compound; symmetry; functional; result
BaZn2O3; No. 36; r²SCAN; "cell volume V (24 atoms) 357.4 Å³; volume per atom 14.89 Å³"
KGaSnSe4; No. 23; revPBE; conventional cell volume (14 atoms) 527.1 Å³
Hf2N2S; No. 194; RPBE; "volume of the conventional unit cell 146.3 Å³; number of formula units Z 2"
KSmO2; No. 166; HSE; conventional cell volume (hexagonal axes, 12 atoms) 205.3 Å³
Sc4Bi2O; No. 139; r²SCAN; "cell volume V 295.3 Å³; number of atoms in the cell 14"
boron nitride (BN); No. 216; r2SCAN-L; conventional cell volume (8 atoms) 47.36 Å³
γ-GeSe; P63mc; r2SCAN+rVV10; volume of the conventional unit cell (Z = 4) 189.7 Å³
Ag2Cr3O10; No. 1; r2SCAN+U; "unit cell volume 230.4 Å³; number of formula units Z 1; volume per atom 15.36 Å³"
SnGe2; Cmcm; GGA-PBEsol; "volume of the conventional unit cell 635.5 Å³; number of formula units Z 8"
Mg2La8In; No. 12; r2SCAN+SOC; "volume of the unit cell 755.9 Å³; number of formula units Z 2; volume per atom 34.36 Å³"
alpha-gallium germanium telluride; -; r2SCAN+rVV10; "unit cell volume (hexagonal axes, Z = 6) 500.0 Å³; volume per atom 27.78 Å³"
fluorite-type strontium chloride; -; GGA-PBE; volume of the conventional unit cell (Z = 4) 349.9 Å³
Ta2Fe3Ge; No. 194; r²SCAN; unit cell volume (Z = 2) 163.6 Å³
lead(IV) sulfide (PbS2); No. 225; MACE-MPA-0 (machine-learned potential); "unit cell volume 290.1 Å³; number of atoms in the cell 12"
Cs16Hg7BeI8Br24; Cm; HSEsol; "cell volume V 4722 Å³; number of atoms in the cell 112"
Ag2CaH2Cl2; P4/mmm; r2SCAN+rVV10; "unit-cell volume 144.4 Å³; number of atoms in the cell 7"